{"compound": "Hf1 Pd3", "space_group": "Pm-3m, #221", "method": "r2SCAN", "incompressibility [GPa]": 197}
{"compound": "half-Heusler MgCuSb", "space_group": "F-43m, #216", "method": "r2SCAN", "incompressibility [GPa]": 75}
{"compound": "Ca2 Cl1 N2", "space_group": "C2/c, #15", "method": "PET-OMAD-S (machine-learned potential)", "incompressibility [GPa]": 52}
{"compound": "In2BPBi2", "space_group": "I-4m2", "method": "PET-OMAD-S (machine-learned potential)", "incompressibility [GPa]": 54}
{"compound": "Hg1 S4 Sn1 Tl2", "space_group": "I-42m, #121", "method": "r2SCAN", "incompressibility [GPa]": 28}
{"compound": "ZnMnO2", "space_group": "Pna21", "method": "r2SCAN", "incompressibility [GPa]": 135}
{"compound": "Cu1 Ni1 Zr1", "space_group": "I4mm, #107", "method": "r2SCAN", "incompressibility [GPa]": 150}
{"compound": "F1 Mg5 O12 P3", "space_group": "P6_3/m, #176", "method": "r2SCAN", "incompressibility [GPa]": 114}
{"compound": "Sc5IrGa4", "space_group": "P4/mmm", "method": "r2SCAN", "incompressibility [GPa]": 95}
{"compound": "Co3 Cu1", "space_group": "Pm-3m, #221", "method": "r2SCAN", "incompressibility [GPa]": 196}
{"compound": "B2 Li2 Se5", "space_group": "C2/c, #15", "method": "r2SCAN", "incompressibility [GPa]": 46}
{"compound": "Cs1 F13 Zr3", "space_group": "R-3m, #166", "method": "r2SCAN+rVV10", "incompressibility [GPa]": 45}
{"compound": "NdCuAl3", "space_group": "I4mm", "method": "r2SCAN", "incompressibility [GPa]": 91}
{"compound": "Hf1 Sc3", "space_group": "Imm2, #44", "method": "r2SCAN", "incompressibility [GPa]": 68}
{"compound": "C2 Co1 Er1", "space_group": "Amm2, #38", "method": "r2SCAN", "incompressibility [GPa]": 188}
{"compound": "Ca3 P4 Pd4", "space_group": "Immm, #71", "method": "r2SCAN", "incompressibility [GPa]": 108}